Simulation summary

Calculations on antiperovskite Sr<sub>3</sub>GeO in Pnma, #62 with r2SCAN meta-GGA yield a net magnetic moment of 0.00 μB per formula unit. Calculations on Bi<sub>3</sub>PtBa in I4mm, #107 with DFT (PBEsol) yield a net magnetic moment of 0.00 μB per formula unit. With r2SCAN meta-GGA, we obtain for Co<sub>2</sub>NI in P3m1, #156 (remark: another spin order may be lower) a net magnetic moment of 4.98 μB per formula unit. Calculations on Ag<sub>2</sub>Au<sub>5</sub>Fe in I4/mmm, #139 with WC (remark: another spin order may be lower) yield a net magnetic moment of 3.27 μB per formula unit. With r2SCAN+rVV10, we obtain for Ni2BiS in Pmma a net magnetic moment of 0.00 μB per formula unit. Calculations on CoNi<sub>5</sub>Br<sub>12</sub> in C2/m, #12 with r2SCAN+U+rVV10 yield a net magnetic moment of 1.00 μB per formula unit. Calculations on SnZnPt in Pnma, #62 with r2SCAN+rVV10 yield a net magnetic moment of 0.00 μB per formula unit. Calculations on SrFeSb2O6 in R3 with LDA+U (remark: another spin order may be lower) yield a net magnetic moment of 4.0 μB per formula unit. Calculations on ZnMgO<sub>2</sub> in P3m1, #156 with HSE06 hybrid DFT yield a net magnetic moment of 0.00 μB per formula unit. Calculations on Ti<sub>5</sub>S<sub>8</sub> in Cm, #8 with r2SCAN+rVV10 yield a net magnetic moment of 0.00 μB per formula unit. Calculations on Sn<sub>6</sub>Y<sub>2</sub>Li in Cmmm, #65 with r2SCAN meta-GGA yield a net magnetic moment of 0.00 μB per formula unit. Calculations on B2 NiMn with r2SCAN meta-GGA yield a net magnetic moment of 4.81 μB per formula unit.